r2SCAN gives the zirconium zinc carbide Zr4ZnC2 [Cmcm, orthorhombic] a volume of the conventional unit cell of 460.3 Å³, a number of atoms in the cell of 28 and a volume per atom of 16.44 Å³.
SevenNet-l3i5 (machine-learned potential) gives MoPt2Ni intermetallic [P4/mmm, tetragonal] a cell volume (4 atoms) of 57.77 Å³.